Simulation summary

With r2SCAN, we obtain for BaN$_{4}$O$_{4}$Si$_{4}$Sr (P1) a 11 component of the elastic stiffness tensor in Voigt notation of 255 GPa, a 12 component of the elastic stiffness tensor in Voigt notation of 41.1 GPa, a 13 component of the elastic stiffness tensor in Voigt notation of 60.2 GPa, a 22 component of the elastic stiffness tensor in Voigt notation of 255 GPa, a 23 component of the elastic stiffness tensor in Voigt notation of 50.3 GPa and a 33 component of the elastic stiffness tensor in Voigt notation of 185 GPa.
With r²SCAN+rVV10, we obtain for As$_{5}$La$_{6}$S (C2/m) a 44 component of the elastic stiffness tensor in Voigt notation of 60.3 GPa, a 55 component of the elastic stiffness tensor in Voigt notation of 60.2 GPa, a 66 component of the elastic stiffness tensor in Voigt notation of 45.8 GPa, a 15 component of the elastic stiffness tensor in Voigt notation of -20.2 GPa, a 25 component of the elastic stiffness tensor in Voigt notation of 20.1 GPa and a 35 component of the elastic stiffness tensor in Voigt notation of 0.1 GPa.
Calculations on F$_{7}$Mn$_{6}$O$_{5}$ (Amm2) with r²SCAN+U yield a 11 component of the elastic stiffness tensor in Voigt notation of 229 GPa, a 12 component of the elastic stiffness tensor in Voigt notation of 74.3 GPa, a 13 component of the elastic stiffness tensor in Voigt notation of 119 GPa, a 22 component of the elastic stiffness tensor in Voigt notation of 159 GPa, a 23 component of the elastic stiffness tensor in Voigt notation of 25.5 GPa and a 33 component of the elastic stiffness tensor in Voigt notation of 376 GPa.
With r²SCAN+rVV10, we obtain for TeSe5 (C2) a 11 component of the elastic stiffness tensor in Voigt notation of 23.1 GPa, a 12 component of the elastic stiffness tensor in Voigt notation of 9.5 GPa, a 13 component of the elastic stiffness tensor in Voigt notation of 22.7 GPa, a 22 component of the elastic stiffness tensor in Voigt notation of 25.3 GPa, a 23 component of the elastic stiffness tensor in Voigt notation of 21.5 GPa and a 33 component of the elastic stiffness tensor in Voigt notation of 84.3 GPa.
With r²SCAN+rVV10, we obtain for C$_{5}$H$_{5}$AgO$_{4}$ (C2/c) a 46 component of the elastic stiffness tensor in Voigt notation of -4.9 GPa.
Calculations on Ba7Sr4Ca (C2/m) with r2SCAN yield a 44 component of the elastic stiffness tensor in Voigt notation of 5.1 GPa, a 55 component of the elastic stiffness tensor in Voigt notation of 7.0 GPa, a 66 component of the elastic stiffness tensor in Voigt notation of 7.3 GPa, a 15 component of the elastic stiffness tensor in Voigt notation of -3.2 GPa, a 25 component of the elastic stiffness tensor in Voigt notation of 4.0 GPa and a 35 component of the elastic stiffness tensor in Voigt notation of -0.2 GPa.
Calculations on Ba(PF6)2 (P1) with r²SCAN+rVV10 yield a 11 component of the elastic stiffness tensor in Voigt notation of 36.2 GPa, a 12 component of the elastic stiffness tensor in Voigt notation of 18.1 GPa, a 13 component of the elastic stiffness tensor in Voigt notation of 10.8 GPa, a 22 component of the elastic stiffness tensor in Voigt notation of 40.3 GPa, a 23 component of the elastic stiffness tensor in Voigt notation of 9.3 GPa and a 33 component of the elastic stiffness tensor in Voigt notation of 32.5 GPa.
Calculations on Ta2BAs (P63/mmc) with r2SCAN yield a 11 component of the elastic stiffness tensor in Voigt notation of 358 GPa, a 12 component of the elastic stiffness tensor in Voigt notation of 115 GPa, a 13 component of the elastic stiffness tensor in Voigt notation of 150 GPa, a 33 component of the elastic stiffness tensor in Voigt notation of 403 GPa and a 44 component of the elastic stiffness tensor in Voigt notation of 206 GPa.